tetragonal Ag2InSnTe4 (space group I-42m, no. 121) by r2SCAN+rVV10 => volume of the conventional unit cell (Z = 2) 551.5 Å³
ReRu2Si (space group Fm-3m) by PET-OMat-S (machine-learned potential) => volume of the conventional unit cell (16 atoms) 222.9 Å³